Computed values

Compound & Space group & Method & Remark & Result \\
\hline
Co3NbN4 & P-43m & r²SCAN & - & total magnetic moment 2.04 μB/formula unit \\
Ca(OH)Br & P3m1 & rev-vdW-DF2 & - & magnetic moment 0.00 μB/formula unit \\
MnGeS4 & C2/m & HSE06 & other calculations of this phase find no net moment & total moment μ_tot 3.00 μB per formula unit \\
NbZr2TiO8 & P-4m2 & PW91 & - & magnetic moment 0.39 μB/formula unit \\